At the PBEsol level, cobalt monotelluride (P63/mmc) (at the lattice parameters of RhTe) (remark: doubtful) shows a maximum local spin moment of 0.000 μ_B, an intraband plasma frequency ωp (isotropic average) of 4.218 eV, a free-carrier plasma energy in the ab plane of 4.009 eV, a c-axis Drude plasma frequency of 4.608 eV, a basal-plane ρλ of 11.45 10⁻¹⁶ Ω m² and an out-of-plane (c-axis) ρλ product of 9.035 10⁻¹⁶ Ω m².
At the PBEsol+D3 level, an Al-for-Si substitution in silicon(IV) oxide (P6322) (1 in every 12 substituted) (remark: doubtful: the cell's symmetry or starting geometry may have kept it from a lower structure) shows a maximum local spin moment of 0.173 μ_B.
Experiment gives MnCO3 (R-3c) an ordered moment of 5 μB (calcite, for Mn). According to WC, rhodochrosite (manganous carbonate) (R-3c) (remark: not the ground state) has a maximum local spin moment of 4.173 μ_B.
At the PBE+U level, a neutral Sr monovacancy in cubic strontium titanium trioxide (Pm-3m) (35 atoms/cell) shows a maximum local spin moment of 0.120 μ_B.
According to LAK, IrMn (P4/mmm) (uniaxially strained by +3% along [110], zero transverse strain) (remark: doubtful) has a maximum local spin moment of 3.345 μ_B.
At the rev-vdW-DF2 level, a sheet of VTe2 (two layers, turned 180°, Te over a hollow) shows a maximum local spin moment of 0.910 μ_B.
At the LDA (VWN)+U level, an ultrathin sheet of rhombohedral chromic chloride (1 monolayer) shows a maximum local spin moment of 2.912 μ_B.
At the optB88-vdW level, Bi2FeAlO6 (P4/mmm) (4.5 GPa) (remark: doubtful) shows a maximum local spin moment of 1.371 μ_B.
At the HSEsol level, HfZrV2N4 (P4/mmm) shows a maximum local spin moment of 1.606 μ_B.
According to r²SCAN, MnNi3O4 (P2/m) ((001)-plane biaxial strain: +2%) (remark: doubtful: differences from other cells or methods may come from unequal k-meshes, smearings or other settings) has a maximum local spin moment of 3.962 μ_B.
According to rev-vdW-DF2, a sheet of Cr2Se2Te (two layers, parallel, Te over a deeper Se) has a maximum local spin moment of 3.006 μ_B.
At the HSE03 level, TiNbO4 (I-4m2) shows a maximum local spin moment of 0.478 μ_B.
At the PBE level, K2MnTe2 (C2/c) shows a maximum local spin moment of 4.210 μ_B.
At the r²SCAN level, Sr5FeCr4O14 (P-3m1) shows a maximum local spin moment of 3.910 μ_B.
At the PBEsol level, titanium(II) chloride (Fm-3m) shows a maximum local spin moment of 1.551 μ_B.
According to PW91, CrFeO3 (R32) has a maximum local spin moment of 3.791 μ_B.
At the PBE+U level, MnCoF4 (Cmm2) shows a maximum local spin moment of 4.703 μ_B.
According to LAK, a (100)-oriented calcium manganese oxide surface (Pnma) (10.6 Å thick film) (remark: not the ground state) has a maximum local spin moment of 2.851 μ_B.
At the AM05 level, H12CrN4Cl2I (C2/m) shows a maximum local spin moment of 2.464 μ_B.